r²SCAN gives NbScCaBaO6 in No. 146 a conventional cell volume (hexagonal axes) of 400.6 Å³ and a number of formula units Z of 3.
SevenNet-0+D3(BJ) (machine-learned potential) predicts that SrReF6 in Fm-3m has a cell volume V of 670.4 Å³, a number of formula units Z of 4 and a volume per atom of 20.95 Å³.
SevenNet-l3i5 (machine-learned potential) gives ScKNa2F6 in No. 225 a unit cell volume of 730.6 Å³ and a number of atoms in the cell of 40.
r²SCAN gives V4TlSe4S4 in No. 8 a cell volume of 636.7 Å³ and a number of atoms in the cell of 26.
PET-OMAD-S (machine-learned potential) predicts that ordered Hg0.25Zn0.75Se in No. 156 has a unit cell volume (8 atoms) of 191.0 Å³.
r2SCAN+D3 predicts that scheelite GdLiF4 has a volume of the unit cell of 293.8 Å³, a number of atoms in the cell of 24 and a volume per atom of 12.24 Å³.
GGA-PBE predicts that Sr4HfZrO8 in P2/m has a unit cell volume of 213.3 Å³, a number of formula units Z of 1 and a volume per atom of 15.24 Å³.
r2SCAN+rVV10 predicts that Mn5HgTl2Rb2Te8 in No. 18 has a volume of the unit cell (36 atoms) of 1149 Å³.
r2SCAN+U predicts that VCoLiO4 in No. 74 has a unit cell volume (28 atoms) of 281.4 Å³ and a volume per atom of 10.05 Å³.
r²SCAN gives SnCuAg2 in No. 6 a volume of the conventional unit cell of 138.6 Å³ and a number of atoms in the cell of 8.
GGA-PBEsol predicts that PbGe in P63mc has a volume of the unit cell (Z = 4) of 252.4 Å³ and a volume per atom of 31.54 Å³.
r²SCAN predicts that Cd4PtPdY3 in No. 8 has a unit cell volume (18 atoms) of 413.3 Å³.
r²SCAN gives CuRh2Si2 in No. 127 a unit cell volume (Z = 2) of 130.7 Å³.
GGA-PBEsol gives VMg4N4 in No. 215 a cell volume of 109.0 Å³, a number of formula units Z of 1 and a volume per atom of 12.11 Å³.
r2SCAN+rVV10 gives Co2Sc2Se5 in P3m1 a unit cell volume (9 atoms) of 202.7 Å³ and a volume per atom of 22.52 Å³.
r²SCAN gives rock salt ScAs a unit cell volume of 164.8 Å³, a number of formula units Z of 4 and a volume per atom of 20.60 Å³.
GGA-PBEsol predicts that Li3ClI2 in Imm2 has a unit cell volume of 333.5 Å³, a number of formula units Z of 2 and a volume per atom of 27.80 Å³.
r²SCAN gives Au3YF6 in No. 162 a unit cell volume (10 atoms) of 173.9 Å³ and a volume per atom of 17.39 Å³.
r²SCAN predicts that Sn4Zn3MgAs8 in No. 1 has a unit cell volume of 414.0 Å³, a number of atoms in the cell of 16 and a volume per atom of 25.88 Å³.
r2SCAN+rVV10 predicts that gamma-SeO2 in Pmc21 has a unit cell volume (Z = 8) of 333.6 Å³.
GGA-PBE predicts that PdNi3 in No. 65 has a volume of the conventional unit cell of 98.80 Å³ and a number of formula units Z of 2.
HSE predicts that AuCu2Y2Ca in No. 107 has a volume of the conventional unit cell of 542.9 Å³ and a number of formula units Z of 4.
r²SCAN gives Re4VTa3 in No. 229 a unit cell volume (16 atoms) of 249.8 Å³ and a volume per atom of 15.61 Å³.
GGA-PBEsol predicts that Ti2IrPtNi2Zn2 in P-4m2 has a volume of the unit cell (8 atoms) of 106.7 Å³.